Simulation summary

Compound  Space group  Theory  Result
GaPdRhSc  I-4m2, no. 119  r2SCAN meta-GGA  EFG tensor eigenvalue V_zz for Pd 3.30 ×10²¹ V/m²; quadrupole asymmetry parameter for palladium 0.00; abs(C_Q) for Pd 52.7 MHz; highest zero-field quadrupole resonance frequency of the Pd nuclei 15.8 MHz; EFG tensor eigenvalue V_zz for Ga -1.11 ×10²¹ V/m²; quadrupole asymmetry parameter for gallium 0.00
C8H6Cl2Cu2N4  P21/c  r2SCAN+rVV10  EFG tensor eigenvalue V_zz for Cu -4.15 ×10²¹ V/m²; quadrupole asymmetry parameter for copper 0.93; abs(C_Q) for Cu 22.1 MHz; highest zero-field quadrupole resonance frequency of the Cu nuclei 12.5 MHz; EFG tensor eigenvalue V_zz for Cl -5.95 ×10²¹ V/m²; quadrupole asymmetry parameter for chlorine 0.53
LaTiSb2  P4/nmm  r2SCAN+rVV10  EFG tensor eigenvalue V_zz for La -5.34 ×10²¹ V/m²; quadrupole asymmetry parameter for lanthanum 0.00; abs(C_Q) for La 26.6 MHz; highest zero-field quadrupole resonance frequency of the La nuclei 5.70 MHz; EFG tensor eigenvalue V_zz for Ti 0.07 ×10²¹ V/m²; quadrupole asymmetry parameter for titanium 0.00
YbAuAl  Pnma  r2SCAN meta-GGA  EFG tensor eigenvalue V_zz for Al 1.23 ×10²¹ V/m²; quadrupole asymmetry parameter for aluminum 0.61; abs(C_Q) for Al 4.34 MHz; highest zero-field quadrupole resonance frequency of the Al nuclei 1.23 MHz
Cu2GeF8  C2/m, no. 12  r2SCAN+U+rVV10  EFG tensor eigenvalue V_zz for Cu -20.4 ×10²¹ V/m²; quadrupole asymmetry parameter for copper 0.88; abs(C_Q) for Cu 108 MHz; highest zero-field quadrupole resonance frequency of the Cu nuclei 60.7 MHz; EFG tensor eigenvalue V_zz for Ge 3.51 ×10²¹ V/m²; quadrupole asymmetry parameter for germanium 0.94
Cr3Zn2O8  P-1, no. 2  r2SCAN+U  EFG tensor eigenvalue V_zz for Zn 3.40 ×10²¹ V/m²; quadrupole asymmetry parameter for zinc 0.93; abs(C_Q) for Zn 10.0 MHz; highest zero-field quadrupole resonance frequency of the Zn nuclei 2.68 MHz
KEuFeH6  F-43m  r2SCAN meta-GGA  EFG tensor eigenvalue V_zz for K 0.36 ×10²¹ V/m²; quadrupole asymmetry parameter for potassium 0.00; abs(C_Q) for K 0.520 MHz; highest zero-field quadrupole resonance frequency of the K nuclei 0.260 MHz; EFG tensor eigenvalue V_zz for Eu 5.45 ×10²¹ V/m²; quadrupole asymmetry parameter for europium 0.00
CuZn2TeO6  P21/c  r2SCAN+U  EFG tensor eigenvalue V_zz for Cu -12.3 ×10²¹ V/m²; quadrupole asymmetry parameter for copper 0.09; abs(C_Q) for Cu 65.4 MHz; highest zero-field quadrupole resonance frequency of the Cu nuclei 32.7 MHz; EFG tensor eigenvalue V_zz for Zn -3.74 ×10²¹ V/m²; quadrupole asymmetry parameter for zinc 0.58